DFT results

hexagonal Sn3ZnSr2 [P6_3/mmc] by PBEsol with spin–orbit coupling => phonon energy below which half of the resistivity at 77 K lies 6.7 meV
tetragonal Al3Ru4B2 [P4/mmm] by r²SCAN => phonon energy below which half of the resistivity at 77 K lies 18 meV
ZrNiAl-type AlPdTb by r²SCAN => phonon energy below which half of the resistivity at 77 K lies 10 meV
hexagonal Al5W [P6_322] by PBEsol with spin–orbit coupling => phonon energy below which half of the resistivity at 77 K lies 16 meV
tetragonal Sn2Rh2Sr [P4/nmm] by PBEsol with spin–orbit coupling => phonon energy below which half of the resistivity at 77 K lies 7.3 meV
SrRh2As2 [P21/c] by GGA-PBEsol => phonon energy below which half of the resistivity at 77 K lies 11 meV
tetragonal Co2YB2 [I4/mmm] by r²SCAN => phonon energy below which half of the resistivity at 77 K lies 19 meV
orthorhombic Sn2IrCa [Cmcm] by PBEsol with spin–orbit coupling => phonon energy below which half of the resistivity at 77 K lies 12 meV
rock-salt BiSc [Fm-3m] by PBEsol with spin–orbit coupling => phonon energy below which half of the resistivity at 77 K lies 8.6 meV
cubic HfSb [P2_13] by r²SCAN => phonon energy below which half of the resistivity at 77 K lies 12 meV